Within DFT-HSE06, ordered InP$_{0.75}$Sb$_{0.25}$ (P3m1) is found to have a formation energy per atom of -0.26 eV per atom.
Within PET-MAD-S 1.6 (machine-learned potential), ZrGe$_{5}$Ta$_{2}$C$_{2}$ (I4/mmm) is found to have a formation energy per atom of 0.78 eV per atom.
Within DFT-r2SCAN, BaPdTeO6 (P312) is found to have a formation energy per atom of -1.51 eV per atom.
HfTeH2 (Pmn21) was studied in DFT-HSE06, where its formation energy per atom equals -0.62 eV per atom.
Ca$_{2}$Mg$_{2}$In$_{2}$N (I4$_{1}$/amd) was studied in DFT-r2SCAN, where its formation energy per atom equals -0.63 eV per atom.
Within r²SCAN+rVV10, ZnIn2S4 (P63mc) is found to have a formation energy per atom of -0.76 eV per atom.
Within r²SCAN+U, RbSnMoF6 (Imma) is found to have a formation energy per atom of -2.68 eV per atom.
ordered Sn$_{0.5}$Ge$_{0.4}$Si$_{0.1}$ (I$\bar{4}$) was studied in DFT (LDA), where its formation energy per atom equals 0.06 eV per atom.